Y6NSe3S2 (C2/m, #12) was studied in r2SCAN, where its electrons per atom (filled shells, Y 4d) equals 1.9, its band centre from the Fermi level (filled shells, Y 4d) equals -3.37 eV, its electrons per atom (filled shells, N 2p) equals 4.1, its band centre from the Fermi level (filled shells, N 2p) equals -4.07 eV, its electrons per atom (filled shells, Se 4p) equals 4.7 and its band centre from the Fermi level (filled shells, Se 4p) equals -4.66 eV. GaBiO3 (R3c, #161) was studied in r2SCAN, where its strongest infrared line equals 262 cm-1, its strongest infrared line's intensity equals 1890 km/mol, its total infrared intensity equals 4900 km/mol and its highest polar longitudinal frequency equals 616 cm-1. BeCsPO4 (Pnma, #62) was studied in r2SCAN shifted to the HSE06 gap, where its refractive index at 589 nm (along a) equals 1.63, its refractive index at 589 nm (along b) equals 1.62 and its refractive index at 589 nm (along c) equals 1.62. the Ta3GeC (131) surface (Cmcm, #63) was studied in r2SCAN, where its surface energy equals 2.18 J/m2.